DFT results

r²SCAN+rVV10 gives CsAu2As in Cmcm a formation energy relative to the convex hull of 56 meV atom⁻¹, a cohesion energy of 3.24 eV atom⁻¹, a ρ of 7.81 g cm⁻³ and an energy of formation including the spin-orbit interaction of -0.358 eV atom⁻¹.
DFT-r2SCAN predicts that SrCu2 in I41/amd has a principal component of the electric field gradient at the strontium site of 1.76 ×10²¹ V/m², a quadrupole asymmetry parameter for strontium of 0.00, a Sr quadrupolar coupling magnitude of 13.0 MHz, a highest Sr NQR frequency of 2.16 MHz, a principal component of the electric field gradient at the copper site of 4.35 ×10²¹ V/m² and a quadrupole asymmetry parameter for copper of 0.10.
r²SCAN with hybrid band edges predicts that the Hf0.8Pr0.2O1.9/GaN heterojunction (remark: a learned potential made the glass; 4f levels left out) has a valence-band offset ΔE_v (hole barrier) of 1.058 eV.
DFT-HSE06 predicts that NiIn4Cu2 in I4/mmm has a ΔE_f of -0.04 eV atom⁻¹.
RPA+ on HSE06's orbitals predicts that Na_i diffusion in diamond-cubic C (charge state +1) has a three-dimensional diffusion barrier of 2.12 eV.
r²SCAN+rVV10 predicts that Cmc21 Si2N2O(010) on I4/mmm CaO2(001) has a W_sep of 1.82 J m-2, a d_min (film–substrate) of 1.62 Å and an interfacial dipole energy of 0.84 eV.
DFT-PBEsol gives Ga3Al3P2Sb4 in P3m1 (-0.75% uniaxial strain along [11-20]) a softest optical mode frequency at q = 0 (negative if unstable) of 29.88 1/cm.
DFT-r2SCAN gives MnCuAl2 in I4/mmm a magnetic moment of 0.00 μB/atom.
r²SCAN+SOC predicts that p-type conduction in Zr(AsO4)F in C2/m (remark: The holes are so heavy that they may hop rather than move in bands, which the calculation assumes) has a maximum power factor divided by relaxation time at room temperature of 15 ×10¹⁰ W/(m K² s), a maximum power factor divided by relaxation time at 600 K of 17 ×10¹⁰ W/(m K² s) and a maximum power factor divided by relaxation time at 900 K of 18 ×10¹⁰ W/(m K² s).
r²SCAN+rVV10 gives a W2C(010)/FeSe2(010) junction a d_min (film–substrate) of 2.25 Å and an interfacial dipole energy of -0.04 eV.
r²SCAN+rVV10 gives a SiO2(101) [P41212]/ZnSnF6(01-12) junction a d_min (film–substrate) of 1.58 Å.
PET-OMAD-S (machine-learned potential) predicts that Cd2SnSiP4 in I-4 has an arithmetic mean of the Voigt and Reuss shear moduli of 32.48 GPa, an E_VRH of 84.70 GPa, an elastic modulus C11 of 102.3 GPa, an elastic modulus C12 of 58.37 GPa, an elastic modulus C13 of 57.29 GPa and an elastic modulus C33 of 97.03 GPa.
DFT-HSE06 gives the (110) surface of Rb2SnAs2 in Ibam (ending in Rb over As, from the bulk band edges) a surface electron affinity (EA) of 0.93 eV.
r²SCAN+U gives a chemically disordered alloy of NixZn1−xWO4 (x = 0.375) in P2/c an enthalpy of mixing of 0.6 meV atom⁻¹, an Ω (regular solution model) of 0.014 eV per shared site, a ρ of 7.91 g cm⁻³ and a unit-cell volume increase over the Vegard value of 0.0 %.
r²SCAN+rVV10 gives ZrSeS (2L) an out-of-plane interlayer force constant per unit area of 59.2 GPa/nm, a tangential stiffness of 16.3 GPa/nm and a vertical separation Δz from the lower layer's top atom to the upper layer's bottom atom of 3.04 Å.
DFT-r2SCAN predicts that Zn3Al5 in P-1 has a real dielectric function ε_1(633 nm) of -51 and an optical dielectric constant (imaginary part, 633 nm) of 28.
r²SCAN+rVV10 gives a cubic GaN(110)/Dy2O3(110) junction a W_sep of 1.69 J m-2, a d_min (film–substrate) of 1.86 Å and an interfacial dipole energy of 2.30 eV.
r²SCAN+rVV10 predicts that BaAg2SiTe2Se2 in C2 has an elastic shear modulus of 13.9 GPa, an elastic modulus of 37.0 GPa, a Poisson ratio of 0.33, a ρ of 5.76 g cm⁻³, a bulk modulus of 32.2 GPa and a universal elastic anisotropy (A_U) of 1.1.
DFT-HSE06 gives In2MnZnF6 in Fm-3m (-2% equibiaxial strain in (110)) an average volume per atom of 14.6 Å3/atom.
DFT-HSE06 predicts that Sr2Zr7O16 in R-3 has a calculated energy gap of 5.67 eV.
DFT-r2SCAN gives La2CuPN in P21/m a real dielectric function ε_1(633 nm) of 5.4 and an optical dielectric constant (imaginary part, 633 nm) of 7.6.
DFT-r2SCAN predicts that Ba2P2O7 in Pnma has a conduction-band Fröhlich electron–phonon coupling constant of 3.51, a polaron binding energy for electrons of 165 meV, an electron polaron mass of 1.2 m₀, a valence-band Fröhlich constant of 10.4 and a mean polar LO phonon energy of 45 meV.
r²SCAN+rVV10 with HSE06 band edges predicts that a Sn vacancy (VSn) in Cu2CdSnTe4 in I-42m has a (2-/3-) triple acceptor level above the valence band of 0.60 eV and a (2-/3-) triple acceptor level below the conduction band of 0.10 eV.
r²SCAN+rVV10 gives Cs2BaUSe4 in P2/m an effective valence band density of states (300 K) of 9.8e+19 cm⁻³, an E(VB) − E(VB−1) in the spin channel of the valence-band maximum of 0.28 eV and a ΔE to VB top of opposite spin of 0.93 eV.
r²SCAN+U predicts that CrPaSiO6 in P-31c has an electron effective mass in the ab plane of 4.5 m₀ and an electron effective mass along c of 4.5 m₀.
SevenNet-l3i5 (machine-learned potential) gives Fe3Al2Si in P-3m1 an average volume per atom of 11.2 Å3/atom.
DFT-r2SCAN predicts that Ta5VRh2 in P-4m2 (remark: metallic, and in good metals electrons carry most of the heat) has a bulk modulus divided by modulus of rigidity of 2.04, a longitudinal sound velocity of 5.15 km/s, a sound velocity v_T (shear mode) of 2.80 km/s, an average acoustic velocity of 3.13 km/s, a Debye characteristic temperature of 366 K and a minimum lattice thermal conductivity κ_min of 0.93 W/m-K.
DFT-r2SCAN gives Ti2Mo in C2/m a D(E_F) of 1.00 per eV per atom.
DFT-r2SCAN gives SnV2O6 in C2/m a magnetic moment of 0.00 μB/atom.
r²SCAN+rVV10 with HSE06 band edges predicts that N on S's site in HfS2 in P63/mmc (remark: further charges may be stable) has a no. of unpaired electrons for defect charge 0 of 1 and a no. of unpaired electrons for defect charge -1 of 0.00.
r²SCAN+SOC predicts that holes in Bi(HSeO3)(SeO3) in Cc has an absolute Seebeck coefficient S(T = 600 K) at doping level N = 1e+18 cm⁻³ of 776 μV/K, an absolute Seebeck coefficient S(T = 600 K) at doping level N = 1e+19 cm⁻³ of 578 μV/K, an absolute Seebeck coefficient S(T = 600 K) at doping level N = 1e+20 cm⁻³ of 380 μV/K and an absolute Seebeck coefficient S(T = 600 K) at doping level N = 1e+21 cm⁻³ of 183 μV/K.
DFT-r2SCAN gives LaMg5Ru2 in P42/ncm a per-atom electron population of the occupied La(5d) states of 2.7, a La 5d-band center vs. E_F (occupied states) of -2.35 eV, a per-atom electron population of the occupied La(4f) states of 0.4, a La 4f-band center vs. E_F (occupied states) of -1.34 eV, a per-atom electron population of the occupied Ru(4d) states of 7.9 and a Ru 4d-band center vs. E_F (occupied states) of -1.92 eV.